First-principles data

wurtzite InSb, temperature: 300 | Boltzmann equation in r²SCAN+rVV10 | average lattice thermal conductivity at room temperature from the Boltzmann transport equation with r2SCAN 11.55 W/m·K | minimum principal component of κph(300 K) from the BTE at the r²SCAN level 11.20 W/m·K | lattice thermal conductivity anisotropy ratio κ_max/κ_min at room temperature (BTE, r2SCAN) 1.05 | mean phonon Γ/ω (r2SCAN+vdW, 300 K) 1.2 % | relative coherence contribution to the lattice thermal conductivity at room temperature (BTE, r2SCAN) 0.31 %; vs experiment: InSb (sphalerite, F-43m): thermal conductivity 16 W/(m K) (300 K)
CuSr2GeSi2 (space group Pmm2, No. 25) | r²SCAN+rVV10 | shear modulus μ 47 GPa | elastic modulus 114 GPa
SrNiZn2 (space group R-3m) | r2SCAN (remark: metallic, and in good metals electrons carry most of the heat) | ratio of bulk modulus to shear modulus 2.43 | longitudinal speed of sound 4.06 km s⁻¹ | shear wave velocity 2.09 km s⁻¹ | mean sound speed 2.34 km s⁻¹ | T_Debye 254 K | amorphous limit of the lattice thermal conductivity 0.61 W/m·K
RuCrSrBaO6 (space group P63mc, No. 186), double counting: following, kelvin: 600 | PBEsol+DMFT at 600 K | magnetic-ion character at the poorer band edge in DMFT, set to 0 if gapless or if a wide band determines the gap 45 %
ZnAu4Ba2Ge3 (space group P-4m2, No. 115) | r2SCAN | plasma frequency 4.15 eV | rms electron group velocity at EF 6.08 ×10⁵ m/s | ρ·λ 18.5 ×10⁻¹⁶ Ω m² | min. plasma freq. 3.16 eV | highest plasma frequency ωp in any direction 4.56 eV | electrical resistivity times electron mean free path (ρ·λ) for transport along the best axis 15.5 ×10⁻¹⁶ Ω m²
AlFe2Mn (space group I4/mmm, No. 139) | AM05+SOC | maximum site-projected spin moment 2.204 μ_B | max. abs. orbital moment on a single atom 0.008 μ_B
V2AlC (0001)/rhombohedral GeTe (11-20) interface | r²SCAN+rVV10 (remark: this method failed a lab check: work of separation) | ideal work of separation (W_sep) 3.09 J m-2
Cd2Cs3GeBr9 (space group P-3m1, No. 164) | r²SCAN+rVV10 | ΔHf -1.40 eV per atom
HgCd2SeTe2 (space group Cm, No. 8), +2.25% shear, axes [001] and [010] | Stillinger-Weber (force field) | E_strain 1.222 meV/atom | shear stress σs 0.545 GPa
FeIr2Pd (space group R-3m), (11-20) surface, 5.4 Å film | PBEsol | work function 5.04 eV
Pt2PdCs2S4 (space group Fmmm, No. 69) | r²SCAN+rVV10 | E_hull 0.0 meV/atom | cohesion energy 4.28 eV per atom | mass per unit volume 6.29 g/cc | heat of formation with spin-orbit effects included -0.877 eV per atom
Cr2CoSe4 (space group C2/m, No. 12), double counting: fixed, bands: r2scan, kelvin: 600, wavelength: 5000 | r²SCAN+DMFT at 600 K with a fixed double counting and with a U on the anions (remark: as a metal, which may be false) | Eg from paramagnetic DMFT optics 0.0 eV | R(5000 nm) from DMFT 72 % | DMFT absorption coefficient at 5000 nm 15.8 per μm | optical spectral weight ratio SW_DMFT/SW_band (0.5 eV cutoff) 52 % | DMFT-calculated solar-weighted absorptance of the optically smooth metal 59 % | DMFT luminous transmittance of a 10 nm thick metallic film 38 %